Simulation summary

tetragonal AlCs2HF4 (P4/mmm, #123); DFT (LDA); conventional cell volume (8 atoms) 147.0 Å³
NaCl-type ThSe; r2SCAN+rVV10; cell volume 207.7 Å³; number of formula units Z 4
orthorhombic Cu6Pt (Fmmm, #69); MACE-MPA-0 (machine-learned potential); cell volume V (28 atoms) 360.7 Å³
Y2Cr2O3S3 (P-4m2); DFT (PBEsol); conventional cell volume (Z = 1) 157.5 Å³; volume per atom 15.75 Å³
monoclinic RhPtLi4O6 (C2, #5); DFT (r2SCAN); unit-cell volume 218.4 Å³; number of atoms in the cell 24
tetragonal ZnSr2N2 (I4/mmm, #139); PET-OMAD-S+D3(BJ) (machine-learned potential); unit cell volume (Z = 2) 178.9 Å³
InSb; MACE-MPA-0 (a learned potential that was trained on PBE), at its own relaxed structure and not DFT's; cell volume (8 atoms) 289.0 Å³
HgSTe4 (Pmmn); PET-MAD-S 1.6 (machine-learned potential); volume of the conventional unit cell (Z = 2) 384.7 Å³
L12 Pt3Fe (Pm-3m, #221); MACE-MPA-0 (machine-learned potential) (remark: not the ground state); cell volume 59.82 Å³; number of atoms in the cell 4
monoclinic ZnLi2O2 (P2_1/c, #14); DFT (PBE); unit-cell volume (20 atoms) 214.4 Å³
tetragonal Cr2Sr3O5Br2 (I4/mmm, #139); DFT (PBEsol); volume of the unit cell (24 atoms) 390.2 Å³
tetragonal Cd5NiTi2 (I4/mmm, #139); hybrid DFT (HSE06); unit cell volume (16 atoms) 290.1 Å³
monoclinic ThCu2K2S4 (C2/m, #12); r2SCAN+rVV10; volume of the conventional unit cell 408.1 Å³; number of atoms in the cell 18
Sc5Ru4Ge (P4/mmm); DFT (r2SCAN); volume of the conventional unit cell (10 atoms) 167.2 Å³; volume per atom 16.72 Å³
trigonal Y2O (P-3m1, #164); DFT (PBEsol); cell volume 59.65 Å³; number of formula units Z 1
orthorhombic RhCoAs (Pnma, #62); DFT (r2SCAN); unit cell volume 166.9 Å³; number of formula units Z 4
orthorhombic BiY2SbO8 (Cmmm, #65); DFT (r2SCAN); cell volume 332.1 Å³; number of atoms in the cell 24; volume per atom 13.84 Å³
trigonal GaIn7N8 (P3m1, #156); PET-OMAD-S (machine-learned potential); volume of the conventional unit cell 240.3 Å³; number of formula units Z 1
orthorhombic Ni5CoSi6 (Pmm2, #25); PET-OMat-S (machine-learned potential); unit cell volume (Z = 1) 138.3 Å³
orthorhombic GaZnCa3 (Cmcm, #63); DFT (r2SCAN); volume of the unit cell (Z = 4) 556.0 Å³; volume per atom 27.80 Å³
Hf2V2Si3Ge (Pm); DFT (r2SCAN); conventional cell volume 123.0 Å³; number of atoms in the cell 8
rhombohedral NiPt2CoSi2 (R3m, #160); DFT (PBEsol); volume of the unit cell (hexagonal axes) 242.1 Å³; number of atoms in the cell 18
orthorhombic Al2CdSiP4 (Pmn2_1, #31); r2SCAN+rVV10; conventional cell volume (16 atoms) 331.2 Å³; volume per atom 20.70 Å³
tetragonal Al2TiYO6 (I-42m, #121); DFT (PBE); unit cell volume (20 atoms) 196.2 Å³
LaTiGe (P4/nmm); r2SCAN+rVV10; cell volume V (Z = 2) 140.9 Å³
CdI2-type FeBr2 (P-3m1); rev-vdW-DF2; cell volume V 72.64 Å³; number of formula units Z 1; volume per atom 24.21 Å³
tetragonal PdIrGe (P4/nmm, #129); SevenNet-0 (machine-learned potential); unit-cell volume (Z = 2) 94.19 Å³; volume per atom 15.70 Å³
PtAu3 (C2/m); hybrid DFT (HSE06); cell volume V 134.8 Å³; number of atoms in the cell 8; volume per atom 16.86 Å³
orthorhombic CuMoZr6 (Pmmm, #47); hybrid DFT (HSE06); volume of the conventional unit cell 164.9 Å³; number of atoms in the cell 8; volume per atom 20.62 Å³
rhombohedral Ni3VTi2 (R-3m, #166); PET-OMat-S (machine-learned potential); conventional cell volume (hexagonal axes, 18 atoms) 236.7 Å³
orthorhombic Sr5Se4Te (Immm, #71); BEEF-vdW; unit cell volume 665.8 Å³; number of formula units Z 2; volume per atom 33.29 Å³
Rb2NaPBr6 (Fm-3m); r2SCAN+rVV10; unit cell volume (Z = 4) 1244 Å³